| Crystal | Symmetry | Case | Method | Remark | Result |
|---|---|---|---|---|---|
| CrVZrN3 | P3m1 | -0.75% biaxial strain in the (0001) plane | PET-OMat-S (machine-learned potential) | - | E_strained − E_unstrained 1.216 meV/atom; mean in-plane stress σ∥ (positive = tensile) -2.722 GPa |
| scheelite-type hafnium silicate | - | -1.2% biaxial strain in the (110) plane | r²SCAN | - | E_strained − E_unstrained 4.112 meV/atom; mean in-plane stress σ∥ (positive = tensile) -5.706 GPa |
| IrCu11 | P-62m | +3% biaxial strain in the (11-20) plane | r²SCAN | doubtful | E_strained − E_unstrained 13.86 meV/atom |
| YNi2Zn | Pmma | +3.6% shear strain between [100] and [001] | PET-OMat-S (machine-learned potential) | - | E_strained − E_unstrained 1.173 meV/atom; τ 0.668 GPa |
| Hg4Se3Te | R3m | -1% biaxial strain in the (0001) plane | GGA-PBEsol | - | E_strained − E_unstrained 1.535 meV/atom; mean in-plane stress σ∥ (positive = tensile) -0.793 GPa |
| ZrSn3Se8 | P-3m1 | +1.12% shear strain between [11-20] and [0001] | r2SCAN+D3(BJ) | - | E_strained − E_unstrained 0.096 meV/atom; τ 0.102 GPa |
| B3As2Sb | Imm2 | +3% uniaxial strain along [010], other dimensions held | GGA-PBEsol | - | E_strained − E_unstrained 11.36 meV/atom; applied uniaxial stress (σ > 0 for tension) 7.920 GPa |
| tetragonal yttrium disilicide | - | -3% uniaxial strain along [100] | HSE | doubtful | E_strained − E_unstrained 6.940 meV/atom |
| SnGeSe4 | C2/m | +1.5% biaxial strain in the (100) plane, other dimensions held | r2SCAN+D3(BJ) | - | E_strained − E_unstrained 5.154 meV/atom; mean in-plane stress σ∥ (positive = tensile) 2.165 GPa |
| ZrS2 | R-3m | -3% biaxial strain in the (0001) plane | vdW-DF2 | - | E_strained − E_unstrained 21.48 meV/atom; mean in-plane stress σ∥ (positive = tensile) -4.745 GPa |
| NiTiO3 (nickel titanate) | R32 | -3% biaxial strain in the (0001) plane | rigid-ion Morse (force field) | not the ground state | E_strained − E_unstrained 24.63 meV/atom; mean in-plane stress σ∥ (positive = tensile) -13.40 GPa |
| InS (indium monosulfide) | Pnnm | -4.5% biaxial strain in the (010) plane, other dimensions held | r²SCAN | - | E_strained − E_unstrained 23.18 meV/atom; mean in-plane stress σ∥ (positive = tensile) -3.702 GPa |
| Al6P5As | P-4m2 | -1.6% uniaxial strain along [001] | r²SCAN | - | E_strained − E_unstrained 1.501 meV/atom; applied uniaxial stress (σ > 0 for tension) -1.409 GPa |
| Ga4NP2As | Cm | +2.4% biaxial strain in the (001) plane | SevenNet-0 (machine-learned potential) | - | E_strained − E_unstrained 7.291 meV/atom; mean in-plane stress σ∥ (positive = tensile) 2.487 GPa |
| CdZnSSe | Pmm2 | -1.2% biaxial strain in the (001) plane | MACE-MPA-0 (machine-learned potential) | - | E_strained − E_unstrained 1.224 meV/atom; mean in-plane stress σ∥ (positive = tensile) -0.670 GPa |
| CsPbInCl6 | P312 | -0.8% uniaxial strain along [11-20] | r²SCAN | - | E_strained − E_unstrained 0.052 meV/atom; applied uniaxial stress (σ > 0 for tension) -0.056 GPa |
| AuBiS2 | R-3m | +1.5% biaxial strain in the (0001) plane | DFT-LDA | - | E_strained − E_unstrained 1.539 meV/atom; mean in-plane stress σ∥ (positive = tensile) 0.648 GPa |
| Ta2Ir5RuGe4 | I4/mmm | +2.4% biaxial strain in the (001) plane | HSE | doubtful | E_strained − E_unstrained 23.18 meV/atom |
| IrO2 (iridium oxide) | P42/mnm | -3% uniaxial strain along [001] | SevenNet-0 (machine-learned potential) | - | E_strained − E_unstrained 6.970 meV/atom; applied uniaxial stress (σ > 0 for tension) -6.677 GPa |
| Al7P2As3Sb2 | R3m | +1.5% biaxial strain in the (10-10) plane | r²SCAN | - | E_strained − E_unstrained 4.916 meV/atom; mean in-plane stress σ∥ (positive = tensile) 2.156 GPa |
| Sr4CrFeO6 | C2/m | -1.6% uniaxial strain along [001] | MACE-MPA-0 (machine-learned potential) | - | E_strained − E_unstrained 1.356 meV/atom; applied uniaxial stress (σ > 0 for tension) -1.632 GPa |
| Ga3Al3As2Sb4 | P3m1 | -2.4% biaxial strain in the (10-10) plane, other dimensions held | PET-OMat-S+D3(BJ) (machine-learned potential) | - | E_strained − E_unstrained 13.81 meV/atom; mean in-plane stress σ∥ (positive = tensile) -3.567 GPa |
| NiCu4 | I4/m | -2.4% biaxial strain in the (001) plane | EAM (force field) | - | E_strained − E_unstrained 7.000 meV/atom; mean in-plane stress σ∥ (positive = tensile) -4.249 GPa |
| CaYZn2Ga2 | P-3m1 | -1% biaxial strain in the (0001) plane | PET-MAD-S 1.6 (machine-learned potential) | - | E_strained − E_unstrained 1.856 meV/atom; mean in-plane stress σ∥ (positive = tensile) -1.431 GPa |
| PtS | P42/mmc | +1.5% biaxial strain in the (001) plane, other dimensions held | GFN1-xTB (tight binding) | doubtful: it relaxed to a cell whose proportions differ from the given one's by over 8% | E_strained − E_unstrained 6.006 meV/atom; mean in-plane stress σ∥ (positive = tensile) 3.334 GPa |
| RbCO3 | R-3c | -3.6% biaxial strain in the (11-20) plane | r2SCAN+SOC | - | E_strained − E_unstrained 3.478 meV/atom; mean in-plane stress σ∥ (positive = tensile) -0.783 GPa |
| MgS | P42/mnm | -1% biaxial strain in the (110) plane | PET-MAD-S 1.6+D3(BJ) (machine-learned potential) | - | E_strained − E_unstrained 1.522 meV/atom; mean in-plane stress σ∥ (positive = tensile) -1.012 GPa |
| NiVO4 | C2/m | +1.5% uniaxial strain along [010] | GGA-PBEsol | doubtful | E_strained − E_unstrained 1.695 meV/atom; applied uniaxial stress (σ > 0 for tension) 3.118 GPa |
| Co3Ga | Pm-3m | -1% biaxial strain in the (001) plane | SevenNet-l3i5 (machine-learned potential) | - | E_strained − E_unstrained 0.742 meV/atom; mean in-plane stress σ∥ (positive = tensile) -1.090 GPa |
| SrThCl6 | R-3 | +0.75% shear strain between [11-20] and [0001] | GGA-PBEsol | - | E_strained − E_unstrained 0.054 meV/atom; τ 0.072 GPa |
| K6AsBi | P-6m2 | +0.5% biaxial strain in the (10-10) plane | r²SCAN | - | E_strained − E_unstrained 0.130 meV/atom; mean in-plane stress σ∥ (positive = tensile) 0.127 GPa |
| NaLiMgZrSe4 | P2/m | -1.5% uniaxial strain along [100] | CHGNet 0.3.0 (machine-learned potential) | - | E_strained − E_unstrained 0.556 meV/atom; applied uniaxial stress (σ > 0 for tension) -0.537 GPa |